Calculated properties

At the GGA-PBEsol level, Ti4GeSi7 (No. 2) shows a free-carrier plasma frequency of 3.1 eV, a square root of the mean-square Fermi velocity of 0.44 ×10⁶ m/s, a logarithmic moment ω_ln of the Eliashberg function of 31 meV, a λ-weighted rms phonon frequency √⟨ω²⟩ of 35 meV, an electron-phonon coupling constant λ times mean square phonon energy of 240 meV² and an energy below which phonons contribute 50% of the EPC constant λ of 35 meV.
At the r2SCAN meta-GGA level, CaAuAl (No. 62) shows an a-axis plasma energy of 3.5 eV, a plasma frequency along the b axis of 4.5 eV and a ħω_p,c of 4.1 eV.
According to r2SCAN meta-GGA, B2 rhodium aluminide has a free-carrier plasma frequency of 5.0 eV, a square root of the mean-square Fermi velocity of 0.76 ×10⁶ m/s, a logarithmic moment ω_ln of the Eliashberg function of 21 meV, a λ-weighted rms phonon frequency √⟨ω²⟩ of 26 meV, an electron-phonon coupling constant λ times mean square phonon energy of 76 meV² and an energy below which phonons contribute 50% of the EPC constant λ of 20 meV.
According to r2SCAN meta-GGA, SrAu2Si2 (I4/mmm) has an a-axis plasma energy of 5.4 eV and a ħω_p,c of 6.2 eV.
According to r2SCAN meta-GGA, SrGaSi (No. 187) has a free-carrier plasma frequency of 4.1 eV, a square root of the mean-square Fermi velocity of 0.69 ×10⁶ m/s, a logarithmic moment ω_ln of the Eliashberg function of 2.3 meV, a λ-weighted rms phonon frequency √⟨ω²⟩ of 6.8 meV, an electron-phonon coupling constant λ times mean square phonon energy of 170 meV² and an energy below which phonons contribute 50% of the EPC constant λ of 2.3 meV.
According to r2SCAN meta-GGA, NiRhAs (P4/nmm) has a free-carrier plasma frequency of 3.3 eV, a square root of the mean-square Fermi velocity of 0.64 ×10⁶ m/s, a logarithmic moment ω_ln of the Eliashberg function of 15 meV, a λ-weighted rms phonon frequency √⟨ω²⟩ of 18 meV, an electron-phonon coupling constant λ times mean square phonon energy of 41 meV² and an energy below which phonons contribute 50% of the EPC constant λ of 14 meV.
At the r2SCAN meta-GGA level, Sc4AsTe3 (No. 65) shows a free-carrier plasma frequency of 3.0 eV, a square root of the mean-square Fermi velocity of 0.38 ×10⁶ m/s, a logarithmic moment ω_ln of the Eliashberg function of 16 meV, a λ-weighted rms phonon frequency √⟨ω²⟩ of 18 meV, an electron-phonon coupling constant λ times mean square phonon energy of 110 meV² and an energy below which phonons contribute 50% of the EPC constant λ of 19 meV.